Calculated properties

According to r2SCAN+D3(BJ), AgBaGa₃ (I4mm) has a calculated VBM–CBM gap of 0.00 eV. According to DFT (LDA), CuLaS₂ (P3m1) has a calculated VBM–CBM gap of 1.42 eV.